Simulation summary

Q: What does DFT-PBEsol give for Cd1 I2 O6 (P2₁, #4)?
A: The maximum longitudinal piezoelectric stress coefficient is 1.32 C m⁻², the maximum longitudinal piezoelectric strain coefficient is 69.7 pC/N, the highest longitudinal piezoelectric g constant is 552.1 mV m/N, the largest shear piezoelectric strain constant is 56.4 pC/N, the hydrostatic piezoelectric coefficient d_h is 53.1 pC/N and the max. k_t² is 42.0 %.

Q: What does DFT-r2SCAN give for NaLiZnCl4 (Pc)?
A: The maximum longitudinal piezoelectric stress coefficient is 0.40 C m⁻², the hydrostatic piezoelectric coefficient d_h is 15.6 pC/N, the max. k_t² is 23.5 %, the maximum thickness-shear electromechanical coupling coefficient k² is 36.1 %, the largest transverse piezoelectric stress coefficient e31,f of a film clamped in plane is 0.44 C m⁻² and the largest ratio of the squared effective piezoelectric coefficient e31,f to the absolute permittivity is 3.5 GPa.

Task: estimate the DFT-PBEsol result for Be3 Cl13 Li4 Na3 (P6₃, #173).
Answer: maximum longitudinal piezoelectric stress coefficient 0.16 C m⁻², maximum longitudinal piezoelectric strain coefficient 7.1 pC/N, highest longitudinal piezoelectric g constant 128.9 mV m/N, largest shear piezoelectric strain constant 14.5 pC/N, hydrostatic piezoelectric coefficient d_h 7.4 pC/N and max. k_t² 1.7 %

Q: What does DFT-PBEsol give for Li2HPO4 (Pmn21)?
A: The maximum longitudinal piezoelectric stress coefficient is 1.62 C m⁻², the maximum longitudinal piezoelectric strain coefficient is 26.5 pC/N, the highest longitudinal piezoelectric g constant is 276.1 mV m/N, the largest shear piezoelectric strain constant is 28.2 pC/N, the hydrostatic piezoelectric coefficient d_h is 10.1 pC/N and the max. k_t² is 40.0 %.

Task: estimate the DFT-r2SCAN result for BiMoSbO6 (Pca21).
Answer: maximum longitudinal piezoelectric stress coefficient 3.77 C m⁻², maximum longitudinal piezoelectric strain coefficient 68.7 pC/N, highest longitudinal piezoelectric g constant 146.3 mV m/N, largest shear piezoelectric strain constant 108.2 pC/N, hydrostatic piezoelectric coefficient d_h 65.3 pC/N and max. k_t² 51.3 %

Q: What does DFT-PBEsol give for Ba2TiSi2O8 (P4bm)?
A: The maximum longitudinal piezoelectric stress coefficient is 1.47 C m⁻², the highest longitudinal piezoelectric g constant is 190.1 mV m/N, the hydrostatic piezoelectric coefficient d_h is 6.3 pC/N, the max. k_t² is 13.0 %, the lowest principal piezoelectric d coefficient (E ∥ polar axis) is -0.9 pC/N and the maximum thickness-shear electromechanical coupling coefficient k² is 48.6 %.

Task: estimate the DFT-r2SCAN result for Bi1 Lu1 Mo1 O6 (Pca2₁, #29).
Answer: maximum longitudinal piezoelectric stress coefficient 2.06 C m⁻², maximum longitudinal piezoelectric strain coefficient 15.9 pC/N, highest longitudinal piezoelectric g constant 68.5 mV m/N, largest shear piezoelectric strain constant 30.8 pC/N, hydrostatic piezoelectric coefficient d_h 16.3 pC/N and max. k_t² 12.7 %